Simulation summary

With r2SCAN, we obtain for SrCoRhP2 (space group I-4m2, No. 119) a shear modulus of 43.6 GPa, a Young's modulus of 112 GPa, a Poisson ratio of 0.28, a density of 5.83 g/cm³, a hydrostatic bulk modulus of 82.7 GPa and a universal anisotropy index of 0.65.
Calculations on SrSn2P2 (space group P-3m1, No. 164) with r2SCAN+rVV10 yield a shear modulus of 23.1 GPa, a Young's modulus of 56.9 GPa, a Poisson ratio of 0.23, a density of 4.72 g/cm³, a hydrostatic bulk modulus of 32.7 GPa and a universal anisotropy index of 0.69.
Calculations on ScPd6Bi (space group P4/mmm, No. 123) with r2SCAN yield a shear modulus of 57 GPa and a Young's modulus of 151 GPa.
Calculations on Y4RuZn3 (space group Pmmm, No. 47) with r2SCAN yield a shear modulus of 37.4 GPa, a Young's modulus of 96.1 GPa, a Poisson ratio of 0.28, a density of 6.22 g/cm³, a hydrostatic bulk modulus of 74.0 GPa and a universal anisotropy index of 0.56.
With r2SCAN+rVV10, we obtain for K6NbAs3O (space group P2_13, No. 198) a shear modulus of 12.2 GPa, a Young's modulus of 31.0 GPa, a Poisson ratio of 0.27, a density of 2.86 g/cm³, a hydrostatic bulk modulus of 22.5 GPa and a universal anisotropy index of 0.11.
With r2SCAN, we obtain for AcB6 (space group Pm-3m) a shear modulus of 157 GPa and a Young's modulus of 364 GPa.
With r2SCAN+rVV10, we obtain for Ag3BiTe4 (space group Pmn21) a shear modulus of 6.3 GPa, a Young's modulus of 17.9 GPa, a Poisson ratio of 0.43, a density of 6.51 g/cm³, a hydrostatic bulk modulus of 40.4 GPa and a universal anisotropy index of 0.64.
With r2SCAN, we obtain for Ta8Si9As7 (space group P4mm) a shear modulus of 112 GPa and a Young's modulus of 275 GPa.
With r2SCAN, we obtain for In2Cr3O12 (space group R-3, No. 148) a shear modulus of 16 GPa and a Young's modulus of 38 GPa.
Calculations on Sc4Mg5 (space group I4/mmm, No. 139) with r2SCAN yield a shear modulus of 25.4 GPa, a Young's modulus of 64.9 GPa, a Poisson ratio of 0.27, a density of 2.36 g/cm³, a hydrostatic bulk modulus of 47.9 GPa and a universal anisotropy index of 6.2.
With r2SCAN, we obtain for LiIr2Sn3 (space group P6_3/mmc, No. 194) a shear modulus of 54 GPa and a Young's modulus of 143 GPa.
Calculations on CaCuO2 (space group Cmmm, No. 65) with r2SCAN+U yield a shear modulus of 40 GPa and a Young's modulus of 109 GPa.
Calculations on Hf2TaFe3 (space group P4/mmm, No. 123) with r2SCAN yield a shear modulus of 79.5 GPa, a Young's modulus of 207 GPa, a Poisson ratio of 0.30, a density of 12.9 g/cm³, a hydrostatic bulk modulus of 176 GPa and a universal anisotropy index of 0.39.
With r2SCAN, we obtain for LaRu2P (space group Cmcm, No. 63) a shear modulus of 61.7 GPa, a Young's modulus of 162 GPa, a Poisson ratio of 0.31, a density of 8.47 g/cm³ and a hydrostatic bulk modulus of 143 GPa.
Calculations on NiCoAs2S2 (space group P2_1, No. 4) with r2SCAN yield a shear modulus of 87 GPa and a Young's modulus of 211 GPa.
With r2SCAN+U, we obtain for Na3CaFe2(PO4)3 (space group R-3c) a shear modulus of 29 GPa and a Young's modulus of 79 GPa.
Calculations on Rb3Au3In (space group C2/m, No. 12) with r2SCAN yield a shear modulus of 9 GPa and a Young's modulus of 24 GPa.
Calculations on CaMnC (space group P4/nmm) with r2SCAN+rVV10 yield a shear modulus of 44.9 GPa, a Young's modulus of 111 GPa, a Poisson ratio of 0.24, a density of 3.66 g/cm³, a hydrostatic bulk modulus of 67.7 GPa and a universal anisotropy index of 2.9.
Calculations on Y2CoAl4Si2 (space group I4/mmm, No. 139) with r2SCAN yield a shear modulus of 76.4 GPa, a Young's modulus of 183 GPa, a Poisson ratio of 0.20, a density of 4.13 g/cm³, a hydrostatic bulk modulus of 102 GPa and a universal anisotropy index of 0.07.
Calculations on VNiP2 (space group Pnma) with r2SCAN yield a shear modulus of 114 GPa, a Young's modulus of 283 GPa, a Poisson ratio of 0.25, a density of 5.83 g/cm³, a hydrostatic bulk modulus of 184 GPa and a universal anisotropy index of 0.19.
Calculations on Ni6InAs (space group P4/mmm, No. 123) with r2SCAN yield a shear modulus of 74.2 GPa, a Young's modulus of 197 GPa, a Poisson ratio of 0.33, a density of 9.49 g/cm³, a hydrostatic bulk modulus of 191 GPa and a universal anisotropy index of 0.56.
Calculations on MnTeS (space group F-43m) with r2SCAN yield a shear modulus of 18.0 GPa, a Young's modulus of 46.3 GPa, a Poisson ratio of 0.28, a density of 5.13 g/cm³, a hydrostatic bulk modulus of 35.4 GPa and a universal anisotropy index of 0.09.
Calculations on BaReOs3Si4 (space group Cm) with r2SCAN yield a shear modulus of 75 GPa and a Young's modulus of 200 GPa.
With r2SCAN, we obtain for Mg3Si2 (space group P4/mbm, No. 127) a shear modulus of 39 GPa and a Young's modulus of 96 GPa.
With r2SCAN, we obtain for HfMnAs2 (space group P-3m1, No. 164) a shear modulus of 60.0 GPa, a Young's modulus of 147 GPa, a Poisson ratio of 0.22, a density of 8.38 g/cm³, a hydrostatic bulk modulus of 88.9 GPa and a universal anisotropy index of 0.21.
Calculations on La2YMg5 (space group I4/mmm, No. 139) with r2SCAN yield a shear modulus of 18.1 GPa, a Young's modulus of 46.7 GPa, a Poisson ratio of 0.29, a density of 3.62 g/cm³, a hydrostatic bulk modulus of 36.3 GPa and a universal anisotropy index of 4.3.
With r2SCAN, we obtain for Ca2La3Sn3 (space group P6_3/mcm, No. 193) a shear modulus of 30.8 GPa, a Young's modulus of 75.1 GPa, a Poisson ratio of 0.22, a density of 5.28 g/cm³, a hydrostatic bulk modulus of 44.1 GPa and a universal anisotropy index of 0.18.
Calculations on beta-PdCu with r2SCAN yield a shear modulus of 50 GPa and a Young's modulus of 137 GPa.
Calculations on Sb2O3F3 (space group Amm2) with r2SCAN+rVV10 yield a shear modulus of 27 GPa and a Young's modulus of 72 GPa.
With r2SCAN, we obtain for Co3SnB (space group Pm-3m) a shear modulus of 97 GPa and a Young's modulus of 248 GPa.
In experiments on CuNiSbS3 (P212121), the density is 4.97 g/cm³ (lapieite). Calculations on CuNiSbS3 (space group P2_12_12_1, No. 19) with r2SCAN yield a shear modulus of 26.6 GPa, a Young's modulus of 68.9 GPa, a Poisson ratio of 0.29, a density of 5.02 g/cm³, a hydrostatic bulk modulus of 53.9 GPa and a universal anisotropy index of 0.44.
Calculations on LiCrSi2O6 (space group C2/c) with r2SCAN+U yield a shear modulus of 78.7 GPa, a Young's modulus of 198 GPa, a Poisson ratio of 0.26, a density of 3.43 g/cm³, a hydrostatic bulk modulus of 134 GPa and a universal anisotropy index of 0.57.